DFT results

We ran HSE06 on Pd₂AuZn₃ (space group P4/mmm) and found that its lowest Γ-point phonon frequency excluding acoustic modes (imaginary reported as negative) is 59.45 cm^-1.

When Hg₂Zn₄TeSSe₄ (space group C2) (+3.6% [100]/[010] shear strain) is calculated with PET-MAD-S 1.6 (machine-learned potential), the lowest Γ-point phonon frequency excluding acoustic modes (imaginary reported as negative) is 23.13 cm^-1.

We ran HSE06 on TiPt₆Pd (space group P4/mmm) (at 5 GPa) and found that its lowest Γ-point phonon frequency excluding acoustic modes (imaginary reported as negative) is 89.84 cm^-1.

When AlB2-type calcium disilicide is calculated with LDA, the lowest Γ-point phonon frequency excluding acoustic modes (imaginary reported as negative) is -59.02 cm^-1.

We ran PET-MAD-S 1.6+D3(BJ) (machine-learned potential) on ordered AlAs₀.₆Sb₀.₄ (space group R3m) (cell parameters taken from Ga₅As₃Sb₂) and found that its lowest Γ-point phonon frequency excluding acoustic modes (imaginary reported as negative) is 40.84 cm^-1.

We ran r2SCAN on Hf₂GeN₄ (space group I4̄2d) (under uniaxial strain of -1.2% in the [001] direction) and found that its lowest Γ-point phonon frequency excluding acoustic modes (imaginary reported as negative) is 81.96 cm^-1, its orientationally averaged electronic relative permittivity ε_r,∞ is 6.898, its long-wavelength refractive index n_∞ averaged over polarisation directions is 2.626 and its optical anisotropy Δn (n_e − n_o) is 0.086.

When FrK₂F₃ (space group P3̄m1) (ε = +2.4% along [0001], all other strain components zero) is calculated with PET-MAD-S 1.6 (machine-learned potential), the lowest Γ-point phonon frequency excluding acoustic modes (imaginary reported as negative) is 44.17 cm^-1.

We ran PET-OMat-S (machine-learned potential) on Sn5C3Ge2 (space group I-4m2) and found that its lowest Γ-point phonon frequency excluding acoustic modes (imaginary reported as negative) is 44.69 cm^-1.

When Y₂SbTe (space group R3m) is calculated with PET-MAD-S 1.6 (machine-learned potential), the lowest Γ-point phonon frequency excluding acoustic modes (imaginary reported as negative) is 92.96 cm^-1.

When CH4 (space group I-43m) (at 1.5 GPa) is calculated with vdW-DF-C09, the lowest Γ-point phonon frequency excluding acoustic modes (imaginary reported as negative) is 342.7 cm^-1.

When Ta₃Mo₂ (space group I4/mmm) is calculated with HSEsol, the lowest Γ-point phonon frequency excluding acoustic modes (imaginary reported as negative) is 43.12 cm^-1.

We ran r2SCAN on CuNiSn₄ (space group R3̄m) and found that its lowest Γ-point phonon frequency excluding acoustic modes (imaginary reported as negative) is 67.62 cm^-1.

We ran r2SCAN on Hf3TiIr4 (space group Imm2) (-1.5% biaxial strain in the (100) plane, other dimensions held) and found that its lowest Γ-point phonon frequency excluding acoustic modes (imaginary reported as negative) is 62.69 cm^-1.

We ran HSE06 on Y₄HfZrN₆ (space group C2/m) ((001) biaxial strain, ε = -3.6%) and found that its lowest Γ-point phonon frequency excluding acoustic modes (imaginary reported as negative) is 136.7 cm^-1.

When TlSe-type InGaTe2 (space group I4/mcm) (+2% biaxial strain in the (110) plane) is calculated with PET-MAD-S 1.6 (machine-learned potential), the lowest Γ-point phonon frequency excluding acoustic modes (imaginary reported as negative) is -31.34 cm^-1.

We ran PBEsol on AlGa₂N₃ (space group Cmc2₁) (cell parameters taken from AlIn₂N₃) and found that its lowest Γ-point phonon frequency excluding acoustic modes (imaginary reported as negative) is 145.1 cm^-1.

When TeS₂ (tellurium disulfide) (space group R3̄m) (under uniaxial strain of +3.6% in the [112̄0] direction) is calculated with r²SCAN+D3(BJ), the lowest Γ-point phonon frequency excluding acoustic modes (imaginary reported as negative) is -33.90 cm^-1.

We ran HSE06 on MgCd2S2Te (space group P3m1) and found that its lowest Γ-point phonon frequency excluding acoustic modes (imaginary reported as negative) is 35.17 cm^-1.

When ordered MgSe₀.₅Te₀.₅ (space group I4̄2d) ((001) biaxial strain, ε = -1.2%) is calculated with PBEsol, the lowest Γ-point phonon frequency excluding acoustic modes (imaginary reported as negative) is 56.31 cm^-1, the orientationally averaged electronic relative permittivity ε_r,∞ is 5.279, the long-wavelength refractive index n_∞ averaged over polarisation directions is 2.297 and the optical anisotropy Δn (n_e − n_o) is 0.011.

When NaIn2I3 (space group Immm) is calculated with r2SCAN, the lowest Γ-point phonon frequency excluding acoustic modes (imaginary reported as negative) is 13.09 cm^-1, the orientationally averaged electronic relative permittivity ε_r,∞ is 5.470 and the long-wavelength refractive index n_∞ averaged over polarisation directions is 2.339.

When BiSbTe₅ (space group Cm) (under uniaxial strain of -2% in the [010] direction) is calculated with PET-MAD-S 1.6+D3(BJ) (machine-learned potential), the lowest Γ-point phonon frequency excluding acoustic modes (imaginary reported as negative) is 36.79 cm^-1.

When CaSnO2S (space group P4mm) is calculated with PBEsol, the lowest Γ-point phonon frequency excluding acoustic modes (imaginary reported as negative) is 122.2 cm^-1.

When Rb₂InLaI₆ (space group R3) (at 1 GPa) is calculated with MACE-MPA-0+D3(BJ) (machine-learned potential) (remark: doubtful: it relaxed to a cell whose proportions differ from the given one's by over 8%), the lowest Γ-point phonon frequency excluding acoustic modes (imaginary reported as negative) is 20.02 cm^-1.

When HgZn2Te3 (space group P3m1) (+3.6% shear strain between [1-100] and [11-20]) is calculated with PBEsol, the lowest Γ-point phonon frequency excluding acoustic modes (imaginary reported as negative) is 23.04 cm^-1.

We ran PBEsol on Cd₂Sn₂NAs₃ (space group C2) and found that its lowest Γ-point phonon frequency excluding acoustic modes (imaginary reported as negative) is 45.63 cm^-1.

When Y₃Si₂ (space group P4/mbm) is calculated with PET-OMat-S (machine-learned potential), the lowest Γ-point phonon frequency excluding acoustic modes (imaginary reported as negative) is 91.41 cm^-1.

We ran r2SCAN on Pt4Ag6LiAu (space group I4/mmm) and found that its lowest Γ-point phonon frequency excluding acoustic modes (imaginary reported as negative) is 45.25 cm^-1.

We ran PBEsol on TiPt2Ag (space group I4/mmm) and found that its lowest Γ-point phonon frequency excluding acoustic modes (imaginary reported as negative) is 119.1 cm^-1, its ab-plane electron-phonon resistivity at room temperature is 12.74 μΩ cm, its phonon resistivity ρ_ph parallel to c at room temperature is 6.195 μΩ cm, its dimensionless electron–phonon coupling λ_el-ph is 0.163 and its electronic mean free path ℓ at room temperature is 14.09 nm.

We ran r2SCAN on ZrZnCu₄ (space group F4̄3m) and found that its lowest Γ-point phonon frequency excluding acoustic modes (imaginary reported as negative) is 103.7 cm^-1.

We ran PBEsol on HfCuSn (space group P4/nmm) and found that its lowest Γ-point phonon frequency excluding acoustic modes (imaginary reported as negative) is 38.68 cm^-1, its ab-plane electron-phonon resistivity at room temperature is 23.11 μΩ cm, its phonon resistivity ρ_ph parallel to c at room temperature is 33.67 μΩ cm, its dimensionless electron–phonon coupling λ_el-ph is 0.421 and its electronic mean free path ℓ at room temperature is 6.643 nm.

When ordered AuBr₁.₅Cl₀.₅ (space group Pm) is calculated with rVV10, the lowest Γ-point phonon frequency excluding acoustic modes (imaginary reported as negative) is 19.45 cm^-1.

When YbHgSn (space group P63mc) (+1% biaxial strain in the (0001) plane) is calculated with PBEsol, the lowest Γ-point phonon frequency excluding acoustic modes (imaginary reported as negative) is 51.81 cm^-1.